Task: estimate the r²SCAN+rVV10 result for SrMg₂H₆ in P4/mmm, no. 123.
Answer: shear modulus 26 GPa and Young's modulus 65 GPa

Q: What does r2SCAN give for EuPd2Si2 in I4/mmm?
A: The shear modulus is 52 GPa and the Young's modulus is 135 GPa.

Task: estimate the r²SCAN+U result for Gd2FeCrO6 in P21/c.
Answer: shear modulus 94 GPa and Young's modulus 242 GPa

Q: What does r²SCAN+rVV10 give for Y₇FeCl₁₂ in R-3, no. 148?
A: The shear modulus is 11.4 GPa, the Young's modulus is 29.1 GPa, the Poisson ratio is 0.27, the density is 3.41 g/cm³, the hydrostatic bulk modulus is 19.8 GPa and the universal anisotropy index is 1.2.

Q: What does r²SCAN+rVV10 give for Ca₅YTe₆ in C2/m, no. 12?
A: The shear modulus is 29.2 GPa, the Young's modulus is 72.1 GPa, the Poisson ratio is 0.24, the density is 4.68 g/cm³, the hydrostatic bulk modulus is 45.6 GPa and the universal anisotropy index is 0.93.

Q: What does r2SCAN give for SnGe3O8 in Immm?
A: The shear modulus is 125 GPa, the Young's modulus is 319 GPa, the Poisson ratio is 0.27, the density is 6.42 g/cm³, the hydrostatic bulk modulus is 228 GPa and the universal anisotropy index is 1.5.

Q: What does r2SCAN give for Cu₂InAlSe₃S in P1, no. 1?
A: The shear modulus is 27.9 GPa, the Young's modulus is 73.9 GPa, the Poisson ratio is 0.32, the density is 5.04 g/cm³, the hydrostatic bulk modulus is 69.3 GPa and the universal anisotropy index is 0.82.

Task: estimate the r2SCAN result for Ca5Ag2Cd in I4/mcm.
Answer: shear modulus 14.2 GPa, Young's modulus 36.8 GPa, Poisson ratio 0.30, density 3.61 g/cm³, hydrostatic bulk modulus 30.3 GPa and universal anisotropy index 0.40

Q: What does r2SCAN give for SrHf(PO₄)₂ in C2/m, no. 12?
A: The shear modulus is 43.9 GPa, the Young's modulus is 108 GPa, the Poisson ratio is 0.23, the density is 4.55 g/cm³, the hydrostatic bulk modulus is 59.2 GPa and the universal anisotropy index is 1.1.

Q: What does r2SCAN give for NiHg4 in Im-3m?
A: The shear modulus is 33.9 GPa, the Young's modulus is 87.3 GPa, the Poisson ratio is 0.29, the density is 12.8 g/cm³, the hydrostatic bulk modulus is 68.2 GPa and the universal anisotropy index is 0.02.

Q: What does r²SCAN+rVV10 give for Cd₃TeSe₂ in Imm2, no. 44?
A: The shear modulus is 14 GPa and the Young's modulus is 39 GPa.

Task: estimate the r2SCAN result for CoNi₄ in R-3m, no. 166.
Answer: shear modulus 106 GPa, Young's modulus 274 GPa, Poisson ratio 0.29, density 9.24 g/cm³, hydrostatic bulk modulus 221 GPa and universal anisotropy index 0.97

Task: estimate the r2SCAN result for Mn2Pt6B in Fm-3m.
Answer: shear modulus 57.7 GPa, Young's modulus 159 GPa, Poisson ratio 0.38, density 16.4 g/cm³, hydrostatic bulk modulus 217 GPa and universal anisotropy index 0.00

Q: What does r²SCAN+U give for Ba4CoNbO8 in Cmmm?
A: The shear modulus is 49.0 GPa, the Young's modulus is 127 GPa, the Poisson ratio is 0.29, the density is 6.21 g/cm³, the hydrostatic bulk modulus is 101 GPa and the universal anisotropy index is 0.21.

Q: What does r2SCAN give for LaSb₃O₉ in Cmcm, no. 63?
A: The shear modulus is 61.8 GPa, the Young's modulus is 163 GPa, the Poisson ratio is 0.32, the density is 6.25 g/cm³, the hydrostatic bulk modulus is 150 GPa and the universal anisotropy index is 2.8.

Q: What does r2SCAN give for Ti₈InSb₂ in C2/m, no. 12?
A: The shear modulus is 45.7 GPa, the Young's modulus is 120 GPa, the Poisson ratio is 0.31, the density is 6.01 g/cm³, the hydrostatic bulk modulus is 103 GPa and the universal anisotropy index is 2.7.